MoSe₀.₅Te₁.₅ [P6₃/mmc], random solid solution by HSE06 hybrid DFT → calculated band gap with spin-orbit coupling 1.26 eV, calculated least direct gap 1.49 eV, calculated gap bowing -0.07 eV
Au₆MnHf [C2/m] by r2SCAN meta-GGA → calculated band gap with spin-orbit coupling 0.00 eV
In₂Cs₃Br₇ [I4/mmm] by HSE06 hybrid DFT → calculated band gap with spin-orbit coupling 0.00 eV
Pd5TlSb [P4/mmm] by HSE06 hybrid DFT → calculated band gap with spin-orbit coupling 0.00 eV